Q: What does r²SCAN give for D019 Fe3Ga in P63/mmc (remark: has imaginary modes)?
A: The softest phonon mode frequency (negative if unstable) is -27 cm-1 and the maximum phonon frequency is 305 cm-1.

Q: What does r²SCAN give for LaScRuSi$_{2}$ in I$\bar{4}$m2?
A: The ε$_{1}$ at 633 nm is 4.5 and the imaginary dielectric function ε$_{2}$(633 nm) is 23.

Task: estimate the OFR2 result for TaWV$_{2}$C$_{4}$ in P2/m.
Answer: D(E) averaged from about 0.2 eV below to about 0.2 eV above E$_{F}$ 0.463 states/eV per atom

Q: What does r2SCAN + SOC give for Rb$_{2}$SrZrSe$_{4}$ in P2/m?
A: The magnitude of the valence-band spin splitting is 0.00 meV, the k-linear spin-splitting coefficient of the valence band is 0.00 eV Å, the spin splitting of the conduction band is 0.00 meV and the coefficient α of the linear-in-k spin splitting in the conduction band is 0.00 eV Å.